fenaksite (KNaFeSi4O10) by r2SCAN+U → K/μ 1.69, vl 5.89 km/s, transverse acoustic velocity 3.39 km/s, Debye velocity 3.76 km/s, θD 467 K, glass limit of κ_lat 1.2 W/m·K
trigonal SrLaIr2Ga2 in P-3m1, #164 by DFT (r2SCAN) → principal EFG component Vzz at the Sr site -6.76 ×10²¹ V/m², asymmetry parameter η of the Sr EFG tensor 0.00, abs(CQ) for Sr 49.8 MHz, highest Sr NQR frequency 8.30 MHz, principal EFG component Vzz at the La site -11.5 ×10²¹ V/m², asymmetry parameter η of the La EFG tensor 0.00
NiInZrS3 in P-1 by DFT (r2SCAN) → bulk modulus under hydrostatic loading 26.1 GPa
orthorhombic Ba3Dy2P4S16 in Pbcn, #60, on the r2SCAN structure by mBJ (remark: 4f levels left out) → calculated E_gap 3.1 eV